Computed values

## MnFe3O2N3 (P3m1)
r2SCAN meta-GGA results
cell volume V (Z = 1): 100.9 Å³

## AuAg2 (Immm, no. 71)
SevenNet-0 (machine-learned potential) results
cell volume V (Z = 2): 108.3 Å³

## 6H-carborundum (P63mc, no. 186)
DFT-LDA results
cell volume V (12 atoms): 122.4 Å³
volume per atom: 10.20 Å³

## Ba3ZrSn2O9 (P4/mmm, no. 123)
MACE-MPA-0 (machine-learned potential) results
cell volume V: 223.9 Å³
number of formula units Z: 1